Q: What does DFT-LDA give for Ti₃S (#63) (compare: mixture)?
A: The volume V calculated within the local density approximation (LDA) is 14.13 Å³ per atom and the LDA-calculated formation enthalpy ΔH_f at 0 K is -0.987 eV atom⁻¹.